Simulation summary

r²SCAN+rVV10 predicts that C4H7KO6 (Cc) has a bulk over shear modulus of 2.43, a longitudinal sound speed of 4.98 km/s, a transverse sound speed of 2.57 km/s, a mean sound speed of 2.88 km/s, a Debye temperature of 403 K and a minimum lattice thermal conductivity of 1.2 W/(m K).
DFT (r2SCAN) gives Ti5MoFe4 (P4/mmm) (remark: metallic, and in good metals electrons carry most of the heat) a bulk over shear modulus of 2.27, a longitudinal sound speed of 6.74 km/s, a transverse sound speed of 3.55 km/s, a mean sound speed of 3.97 km/s, a Debye temperature of 499 K and a minimum lattice thermal conductivity of 1.4 W/(m K).